Calculated properties

Ca2CuSi3 [#51] was studied in DFT-PBE, where its crystal density equals 3.09 g cm⁻³, its decomposition energy ΔEd (compound minus competing phases) equals 6 meV atom⁻¹, its cohesion energy equals 4.01 eV per atom and its density of states at the Fermi level equals 0.23 per eV per atom.
Within DFT-r2SCAN, BaSr2Br5Cl [Pm] is found to have a crystal density of 4.51 g cm⁻³, a decomposition energy ΔEd (compound minus competing phases) of 13 meV atom⁻¹ and a cohesion energy of 4.04 eV per atom.
Within DFT-r2SCAN, MnIrAs [#62] is found to have a crystal density of 11.57 g cm⁻³, a decomposition energy ΔEd (compound minus competing phases) of 166 meV atom⁻¹, a cohesion energy of 4.73 eV per atom and a density of states at the Fermi level of 0.44 per eV per atom.
Within rev-vdW-DF2, magnesium selenite (MgSeO3) [#148] is found to have a crystal density of 3.80 g cm⁻³ and a decomposition energy ΔEd (compound minus competing phases) of 31 meV atom⁻¹.
Within DFT-r2SCAN, BaLaNi2C4 [Amm2] is found to have a crystal density of 6.18 g cm⁻³, a cohesion energy of 5.94 eV per atom and a density of states at the Fermi level of 0.37 per eV per atom.
Within DFT-PBEsol, CaYGeH [P-6m2] is found to have a crystal density of 3.895 g cm⁻³, a mean nearest-neighbour distance of 2.478 Å, a unit-cell edge length a of 4.740 Å, a cell parameter along the c axis of 4.440 Å and a mean first-shell distance at the Y site of 2.220 Å.
Na3AgS2 [#72] was studied in r2SCAN+rVV10, where its crystal density equals 2.94 g cm⁻³, its decomposition energy ΔEd (compound minus competing phases) equals -6 meV atom⁻¹ and its cohesion energy equals 3.13 eV per atom.
BiPdO2Br [P4mm] (no spin) was studied in r2SCAN+rVV10, where its crystal density equals 7.10 g cm⁻³ and its cohesion energy equals 3.64 eV per atom.